First-principles data

When Ce3Mn2N6 [I4/mmm] is calculated with DFT-PBEsol, the Hubbard-I f-to-conduction-band excitation energy is 0.8 eV.

When EuTiSbO6 [P312, #149] is calculated with DFT-PBEsol, the Hubbard-I f-to-conduction-band excitation energy is 8.0 eV.

When BaEu2PdO5 [P4/mbm] is calculated with DFT-PBEsol, the Hubbard-I f-to-conduction-band excitation energy is 7.6 eV.

We ran DFT-PBEsol on Li2CeBr2Cl4 [C2/m] and found that its Hubbard-I f-to-conduction-band excitation energy is 0.1 eV.

We ran DFT-PBEsol on RbEuP2O7 [R3m, #160] and found that its Hubbard-I f-to-conduction-band excitation energy is 8.9 eV.